crystal  space group  case  method  remark  result
potassium monouranate  I4/mmm  H_i  r2SCAN with HSE06 band edges  -  zero-phonon line for hole capture in charge state 0 2.45 eV; Franck–Condon shift for hole capture at charge 0 0.84 eV; mean phonon energy of the q → q + 1 hole-capture transition with q = 0 85 meV; S (Huang–Rhys, lower bound) for h⁺ capture at q = 0 9.9; classical activation barrier to radiationless hole capture at a centre of charge 0 0.77 eV; luminescence peak if a centre of charge 0 captures a hole radiatively 1.61 eV
barium trimolybdate  P21/c  V_Mo, site 4e at 0.28 0.14 0.6  r2SCAN with HSE06 band edges  -  zero-phonon line for electron capture in charge state -1 2.03 eV; structural relaxation energy after a defect of charge -1 captures an electron 1.45 eV; average phonon energy ⟨ħω⟩ for electron trapping at a defect of charge -1 56 meV; lower bound on the Huang–Rhys factor S for electron capture in charge state -1 25.8; configuration-coordinate crossing-point barrier for electron capture by the -1 charge state 0.06 eV
ordered Cd0.5Zn0.5Se  I-42d  V_Zn  r2SCAN+rVV10 with HSE06 band edges  further charges may be stable  zero-phonon line for electron capture in charge state -1 1.02 eV; structural relaxation energy after a defect of charge -1 captures an electron 0.39 eV; average phonon energy ⟨ħω⟩ for electron trapping at a defect of charge -1 15 meV; lower bound on the Huang–Rhys factor S for electron capture in charge state -1 26.2; configuration-coordinate crossing-point barrier for electron capture by the -1 charge state 0.25 eV; luminescence band maximum for radiative capture of an electron by the defect with charge -1 0.63 eV
InPS4  I-4  Sn_In  r2SCAN with HSE06 band edges  further charges may be stable  zero-phonon line for hole capture in charge state -1 1.85 eV; Franck–Condon shift for hole capture at charge -1 0.76 eV; mean phonon energy of the q → q + 1 hole-capture transition with q = -1 23 meV; S (Huang–Rhys, lower bound) for h⁺ capture at q = -1 33.2; classical activation barrier to radiationless hole capture at a centre of charge -1 0.39 eV; luminescence peak if a centre of charge -1 captures a hole radiatively 1.09 eV
calcium wolframate  I41/a  V_O  r2SCAN with HSE06 band edges  further charges may be stable  zero-phonon line for electron capture in charge state +2 3.27 eV; structural relaxation energy after a defect of charge +2 captures an electron 1.64 eV; average phonon energy ⟨ħω⟩ for electron trapping at a defect of charge +2 44 meV; lower bound on the Huang–Rhys factor S for electron capture in charge state +2 37.4; configuration-coordinate crossing-point barrier for electron capture by the +2 charge state 0.41 eV; luminescence band maximum for radiative capture of an electron by the defect with charge +2 1.63 eV
Sr3B2S6  C2/c  Nd_Sr, site 8f at 0.16 0.49 0.59  r2SCAN with HSE06 band edges  further charges may be stable  zero-phonon line for hole capture in charge state 0 2.47 eV; Franck–Condon shift for hole capture at charge 0 0.33 eV; mean phonon energy of the q → q + 1 hole-capture transition with q = 0 40 meV; S (Huang–Rhys, lower bound) for h⁺ capture at q = 0 8.4; classical activation barrier to radiationless hole capture at a centre of charge 0 3.42 eV; luminescence peak if a centre of charge 0 captures a hole radiatively 2.14 eV
cation-ordered rock-salt trilithium niobate  -  O_i  HSE06  -  zero-phonon line for electron capture in charge state +1 4.47 eV; structural relaxation energy after a defect of charge +1 captures an electron 1.69 eV; average phonon energy ⟨ħω⟩ for electron trapping at a defect of charge +1 91 meV; lower bound on the Huang–Rhys factor S for electron capture in charge state +1 18.6; configuration-coordinate crossing-point barrier for electron capture by the +1 charge state 1.14 eV; luminescence band maximum for radiative capture of an electron by the defect with charge +1 2.78 eV
Ba2InGaO5  Imma  K_Ba  r2SCAN with HSE06 band edges  further charges may be stable  zero-phonon line for electron capture in charge state 0 2.59 eV; structural relaxation energy after a defect of charge 0 captures an electron 0.82 eV; average phonon energy ⟨ħω⟩ for electron trapping at a defect of charge 0 43 meV; lower bound on the Huang–Rhys factor S for electron capture in charge state 0 19.0; configuration-coordinate crossing-point barrier for electron capture by the 0 charge state 0.94 eV; luminescence band maximum for radiative capture of an electron by the defect with charge 0 1.76 eV
3R-AgScO2  -  Ag_Sc  r2SCAN with HSE06 band edges  -  zero-phonon line for hole capture in charge state -2 1.94 eV; classical activation barrier to radiationless hole capture at a centre of charge -2 0.20 eV
BaPd2S4  P21/m  Cl_S, site 2e at 0.8 0.25 0.51  r2SCAN with HSE06 band edges  -  zero-phonon line for electron capture in charge state +1 1.04 eV; structural relaxation energy after a defect of charge +1 captures an electron 0.45 eV; average phonon energy ⟨ħω⟩ for electron trapping at a defect of charge +1 21 meV; lower bound on the Huang–Rhys factor S for electron capture in charge state +1 21.8; configuration-coordinate crossing-point barrier for electron capture by the +1 charge state 0.19 eV; luminescence band maximum for radiative capture of an electron by the defect with charge +1 0.59 eV
Li2TaNbO6  R3  Ta on Nb's site  r2SCAN with HSE06 band edges  further charges may be stable  zero-phonon line for electron capture in charge state +4 4.18 eV; structural relaxation energy after a defect of charge +4 captures an electron 3.40 eV
lithium ditungstate  P-1  S_O, site 2i at 0.08 0.71 0.87  r2SCAN with HSE06 band edges  further charges may be stable  zero-phonon line for electron capture in charge state +2 2.95 eV; structural relaxation energy after a defect of charge +2 captures an electron 1.73 eV; average phonon energy ⟨ħω⟩ for electron trapping at a defect of charge +2 39 meV; configuration-coordinate crossing-point barrier for electron capture by the +2 charge state 0.21 eV; luminescence band maximum for radiative capture of an electron by the defect with charge +2 1.22 eV; luminescence band width at 300 K for capture of an electron by the defect with charge +2 0.77 eV
strontium selenite  P21/c  N_O, site 4e at 0.35 -0.06 0.77  r2SCAN+rVV10 with HSE06 band edges  further charges may be stable  zero-phonon line for electron capture in charge state 0 3.85 eV; structural relaxation energy after a defect of charge 0 captures an electron 1.22 eV; average phonon energy ⟨ħω⟩ for electron trapping at a defect of charge 0 47 meV; lower bound on the Huang–Rhys factor S for electron capture in charge state 0 25.8; configuration-coordinate crossing-point barrier for electron capture by the 0 charge state 1.42 eV; luminescence band maximum for radiative capture of an electron by the defect with charge 0 2.63 eV
BaMg3(CO3)4  R32  Cl_O, site 9e at 0.87 0 0.5  r2SCAN with HSE06 band edges  -  zero-phonon line for hole capture in charge state 0 3.94 eV; Franck–Condon shift for hole capture at charge 0 2.54 eV; mean phonon energy of the q → q + 1 hole-capture transition with q = 0 79 meV; classical activation barrier to radiationless hole capture at a centre of charge 0 0.19 eV; luminescence peak if a centre of charge 0 captures a hole radiatively 1.40 eV; spectral width of the emission at T = 300 K (h⁺ capture, initial q = 0) 1.11 eV
C4H8Li2O8  P-1  F_O, site 2i at 0.34 0.23 0.47  r2SCAN+rVV10 with HSE06 band edges  -  zero-phonon line for hole capture in charge state 0 3.70 eV; Franck–Condon shift for hole capture at charge 0 2.01 eV; mean phonon energy of the q → q + 1 hole-capture transition with q = 0 117 meV; S (Huang–Rhys, lower bound) for h⁺ capture at q = 0 17.2; classical activation barrier to radiationless hole capture at a centre of charge 0 0.35 eV; luminescence peak if a centre of charge 0 captures a hole radiatively 1.69 eV
trigonal tellurium  P3121  V_Te  r2SCAN+rVV10 with HSE06 band edges  further charges may be stable  zero-phonon line for electron capture in charge state 0 0.36 eV; structural relaxation energy after a defect of charge 0 captures an electron 0.31 eV; average phonon energy ⟨ħω⟩ for electron trapping at a defect of charge 0 10 meV; lower bound on the Huang–Rhys factor S for electron capture in charge state 0 31.0; configuration-coordinate crossing-point barrier for electron capture by the 0 charge state 0.00 eV
LaV2O6(IO3)  Pbcm  Si_V, site 4c at 0.47 0.25 0  r2SCAN with HSE06 band edges  further charges may be stable  zero-phonon line for electron capture in charge state 0 2.56 eV; structural relaxation energy after a defect of charge 0 captures an electron 0.89 eV; average phonon energy ⟨ħω⟩ for electron trapping at a defect of charge 0 62 meV; lower bound on the Huang–Rhys factor S for electron capture in charge state 0 14.4; configuration-coordinate crossing-point barrier for electron capture by the 0 charge state 0.78 eV; luminescence band maximum for radiative capture of an electron by the defect with charge 0 1.67 eV
Li6Nb2O7  P-1  O vacancy, site 2i at 0.0 0.48 0.23  r2SCAN with HSE06 band edges  further charges may be stable; By its imaginary polar vibration the perfect crystal would distort at 0 K, and these numbers are for the undistorted form  zero-phonon line for hole capture in charge state -1 1.03 eV; Franck–Condon shift for hole capture at charge -1 0.72 eV; mean phonon energy of the q → q + 1 hole-capture transition with q = -1 59 meV; S (Huang–Rhys, lower bound) for h⁺ capture at q = -1 12.2; classical activation barrier to radiationless hole capture at a centre of charge -1 0.03 eV
wurtzite CdS  P63mc  N on S's site  r2SCAN+rVV10 with HSE06 band edges  -  zero-phonon line for electron capture in charge state 0 1.59 eV; structural relaxation energy after a defect of charge 0 captures an electron 0.19 eV; luminescence band maximum for radiative capture of an electron by the defect with charge 0 1.40 eV; luminescence band width at 300 K for capture of an electron by the defect with charge 0 0.23 eV
BeCdSi2P4  I-4  Dy_Cd  r2SCAN with HSE06 band edges  -  zero-phonon line for hole capture in charge state 0 1.82 eV; Franck–Condon shift for hole capture at charge 0 0.19 eV; mean phonon energy of the q → q + 1 hole-capture transition with q = 0 23 meV; classical activation barrier to radiationless hole capture at a centre of charge 0 3.52 eV; luminescence peak if a centre of charge 0 captures a hole radiatively 1.63 eV; spectral width of the emission at T = 300 K (h⁺ capture, initial q = 0) 0.24 eV
magnesium pyrovanadate  P-1  H_i  DD-RSH-CAM  -  zero-phonon line for hole capture in charge state -1 3.33 eV; Franck–Condon shift for hole capture at charge -1 1.51 eV; luminescence peak if a centre of charge -1 captures a hole radiatively 1.82 eV; spectral width of the emission at T = 300 K (h⁺ capture, initial q = -1) 0.88 eV
CsCdAsSe3  P21/c  V_Cd  r2SCAN+rVV10 with HSE06 band edges  -  zero-phonon line for hole capture in charge state -1 1.66 eV; Franck–Condon shift for hole capture at charge -1 1.17 eV; mean phonon energy of the q → q + 1 hole-capture transition with q = -1 7 meV; S (Huang–Rhys, lower bound) for h⁺ capture at q = -1 175.9; classical activation barrier to radiationless hole capture at a centre of charge -1 0.05 eV
scheelite-type strontium chromate(VI)  -  V_O  r2SCAN with HSE06 band edges  further charges may be stable  zero-phonon line for hole capture in charge state +1 2.21 eV; Franck–Condon shift for hole capture at charge +1 0.71 eV; mean phonon energy of the q → q + 1 hole-capture transition with q = +1 78 meV; S (Huang–Rhys, lower bound) for h⁺ capture at q = +1 9.2; classical activation barrier to radiationless hole capture at a centre of charge +1 0.79 eV; luminescence peak if a centre of charge +1 captures a hole radiatively 1.50 eV
CuAl3P2Se2  P-4m2  Co_Cu  r2SCAN with HSE06 band edges  further charges may be stable  zero-phonon line for hole capture in charge state 0 1.05 eV; Franck–Condon shift for hole capture at charge 0 0.15 eV; mean phonon energy of the q → q + 1 hole-capture transition with q = 0 33 meV; S (Huang–Rhys, lower bound) for h⁺ capture at q = 0 4.4; classical activation barrier to radiationless hole capture at a centre of charge 0 1.42 eV; luminescence peak if a centre of charge 0 captures a hole radiatively 0.91 eV
wurtzite-derived zinc silicon nitride  -  Cr_Zn  r2SCAN with HSE06 band edges  further charges may be stable  zero-phonon line for hole capture in charge state 0 2.57 eV; Franck–Condon shift for hole capture at charge 0 0.61 eV; mean phonon energy of the q → q + 1 hole-capture transition with q = 0 76 meV; S (Huang–Rhys, lower bound) for h⁺ capture at q = 0 8.0; classical activation barrier to radiationless hole capture at a centre of charge 0 1.57 eV; luminescence peak if a centre of charge 0 captures a hole radiatively 1.96 eV
RbBe2P3O10  C2/c  V_O, site 8f at 0.2 0.12 0.6  r2SCAN with HSE06 band edges  further charges may be stable  zero-phonon line for electron capture in charge state +2 5.15 eV; structural relaxation energy after a defect of charge +2 captures an electron 4.33 eV; average phonon energy ⟨ħω⟩ for electron trapping at a defect of charge +2 15 meV; lower bound on the Huang–Rhys factor S for electron capture in charge state +2 291.1; configuration-coordinate crossing-point barrier for electron capture by the +2 charge state 0.04 eV
calcium magnesium tungstate  P21/c  N_O, site 4e at 0.26 0.72 0.45  r2SCAN with HSE06 band edges  further charges may be stable  zero-phonon line for electron capture in charge state 0 2.88 eV; structural relaxation energy after a defect of charge 0 captures an electron 1.45 eV; average phonon energy ⟨ħω⟩ for electron trapping at a defect of charge 0 56 meV; lower bound on the Huang–Rhys factor S for electron capture in charge state 0 25.8; configuration-coordinate crossing-point barrier for electron capture by the 0 charge state 0.35 eV; luminescence band maximum for radiative capture of an electron by the defect with charge 0 1.43 eV
tetragonal BaTiO3  P4mm  P on O's site, site 1b at 0.5 0.5 0.04  r2SCAN with HSE06 band edges  further charges may be stable; By its imaginary polar vibration the perfect crystal would distort at 0 K, and these numbers are for the undistorted form  zero-phonon line for hole capture in charge state -1 2.23 eV; Franck–Condon shift for hole capture at charge -1 0.76 eV; mean phonon energy of the q → q + 1 hole-capture transition with q = -1 62 meV; S (Huang–Rhys, lower bound) for h⁺ capture at q = -1 12.3; luminescence peak if a centre of charge -1 captures a hole radiatively 1.46 eV
lanthanum(III) selenite  Pnma  Zr_La  r2SCAN with HSE06 band edges  -  zero-phonon line for hole capture in charge state -1 2.63 eV; Franck–Condon shift for hole capture at charge -1 0.98 eV; mean phonon energy of the q → q + 1 hole-capture transition with q = -1 56 meV; classical activation barrier to radiationless hole capture at a centre of charge -1 0.69 eV; luminescence peak if a centre of charge -1 captures a hole radiatively 1.64 eV; spectral width of the emission at T = 300 K (h⁺ capture, initial q = -1) 0.62 eV
MgGaF5  C2221  Si_Ga  r2SCAN with HSE06 band edges  further charges may be stable  zero-phonon line for hole capture in charge state 0 6.52 eV; Franck–Condon shift for hole capture at charge 0 2.27 eV; mean phonon energy of the q → q + 1 hole-capture transition with q = 0 58 meV; S (Huang–Rhys, lower bound) for h⁺ capture at q = 0 39.0; classical activation barrier to radiationless hole capture at a centre of charge 0 1.99 eV; luminescence peak if a centre of charge 0 captures a hole radiatively 4.25 eV
zircon scandium orthovanadate  -  Vac_Sc  r2SCAN with HSE06 band edges  -  zero-phonon line for electron capture in charge state +1 2.66 eV; configuration-coordinate crossing-point barrier for electron capture by the +1 charge state 0.01 eV
wurtzite GaSb  P63mc  interstitial Sb  r2SCAN+rVV10 with HSE06 band edges  -  zero-phonon line for electron capture in charge state +1 0.51 eV; structural relaxation energy after a defect of charge +1 captures an electron 0.12 eV; average phonon energy ⟨ħω⟩ for electron trapping at a defect of charge +1 15 meV; lower bound on the Huang–Rhys factor S for electron capture in charge state +1 7.8; configuration-coordinate crossing-point barrier for electron capture by the +1 charge state 0.33 eV; luminescence band maximum for radiative capture of an electron by the defect with charge +1 0.39 eV